Task: estimate the hybrid DFT (HSE06) result for PaPuBr6 in C2/m.
Answer: calculated smallest valence-to-conduction band separation at the same k-point 0.73 eV

Q: What does hybrid DFT (HSE06) give for monoclinic CrInBr6 in No. 5?
A: The calculated smallest valence-to-conduction band separation at the same k-point is 3.25 eV.